Crystal  Symmetry  Method  Result
tetragonal Ti3Fe2Co  P4/mmm  r2SCAN meta-GGA  formation enthalpy -0.28 eV atom⁻¹
high-pressure monoclinic NbS3  -  r2SCAN+rVV10  S–S nearest-neighbor distance 2.06 Å; shortest Nb–S distance 2.47 Å